First-principles data

When CoAu2SnIn (#156) is calculated with PBEsol, the unit-cell volume is 93.67 Å³, the number of atoms in the cell is 5 and the volume per atom is 18.73 Å³.
When TaSiC2 (P3m1) is calculated with MACE-MPA-0 (machine-learned potential), the unit-cell volume (Z = 1) is 50.28 Å³.
We ran r²SCAN+rVV10 on RhB12S11O54 (P1) and found that its unit-cell volume (78 atoms) is 828.4 Å³ and its volume per atom is 10.62 Å³.
When B1 aluminum monophosphide is calculated with revPBE+D3(BJ), the unit-cell volume is 121.5 Å³ and the number of atoms in the cell is 8.
We ran PET-OMATPES (a learned potential that was trained on r²SCAN), at its own relaxed structure and not DFT's on disodium sulfite (#147) and found that its unit-cell volume (12 atoms) is 153.2 Å³.
When Ta6V2Pd (#71) is calculated with HSE06, the unit-cell volume (Z = 2) is 299.4 Å³ and the volume per atom is 16.63 Å³.
When Li2HgSiS2Se2 (#5) is calculated with B3LYP+SOC, the unit-cell volume (Z = 2) is 369.3 Å³.
When bct elemental tin (#139) is calculated with r2SCAN, the unit-cell volume (2 atoms) is 54.56 Å³ and the volume per atom is 27.28 Å³.
When manganese mononitride (#139) is calculated with PET-OMat-S (machine-learned potential), the unit-cell volume is 33.53 Å³ and the number of formula units Z is 2.
We ran PBEsol on Ag5Cu2 (#12) and found that its unit-cell volume is 212.3 Å³ and its number of atoms in the cell is 14.
We ran r2SCAN on Si3CGe2 (#119) and found that its unit-cell volume (12 atoms) is 205.0 Å³ and its volume per atom is 17.08 Å³.
We ran r2SCAN on NdCu4Ag (#216) and found that its unit-cell volume is 370.3 Å³ and its number of atoms in the cell is 24.
We ran PBEsol on Na3Ba3As2Bi (P-62m) and found that its unit-cell volume (9 atoms) is 282.6 Å³.
When BaIn2Te4 (#125) is calculated with r2SCAN, the unit-cell volume is 542.2 Å³ and the number of atoms in the cell is 14.
When Zn2Mo3O8 (P63mc) is calculated with HSE06, the unit-cell volume (26 atoms) is 284.7 Å³ and the volume per atom is 10.95 Å³.
We ran r2SCAN on Pd2Ni2AgIn5 (P3m1) and found that its unit-cell volume is 185.4 Å³ and its number of formula units Z is 1.